With PET-MAD, on a structure that it relaxed and DFT didn't, we obtain for the (10-11) surface of Ca5La4Pd6 [R3] a H adsorption energy from a machine-learned potential (structure relaxed with the same potential) of -0.95 eV, an O adsorption energy from a machine-learned potential (structure relaxed with the same potential) of -3.56 eV and a difference in adsorption energies Ead(H) − Ead(O) predicted by an ML potential on its own relaxed structures of 2.60 eV.